Simulation summary

| Crystal | Space group | Functional | Result |
|---|---|---|---|
| Al3PAsSb | Cm | GGA-PBEsol | volume of the conventional unit cell (12 atoms) 286.5 Å³; volume per atom 23.88 Å³ |
| Y2TaNbO8 | P1, triclinic | r²SCAN+rVV10 | conventional cell volume (12 atoms) 141.2 Å³ |
| AuCrSeS | R3m, rhombohedral | r²SCAN+rVV10 | unit cell volume (hexagonal axes) 245.3 Å³; number of atoms in the cell 12 |
| CaMgTi2O6 | R3, rhombohedral | HSE | volume of the unit cell (hexagonal axes, Z = 3) 331.3 Å³ |
| Na5Li3O4 | P-43m, cubic | LDA | unit cell volume 137.1 Å³; number of formula units Z 1; volume per atom 11.42 Å³ |
| Be3B11C2 | Cm, monoclinic | r²SCAN | cell volume (Z = 2) 230.1 Å³ |
| LiAg2YBr6 | R-3, rhombohedral | r²SCAN+rVV10 | unit-cell volume (hexagonal axes, Z = 3) 805.8 Å³; volume per atom 26.86 Å³ |
| LiScSe2 | R-3m, rhombohedral | r²SCAN | unit cell volume (hexagonal axes, Z = 3) 247.6 Å³ |